Simulation summary

Calculations on Ta4NbS8 (No. 194) with r2SCAN yield a log moment slope with log volume of 1.67 and a hydrostatic bulk modulus of 93.6 GPa.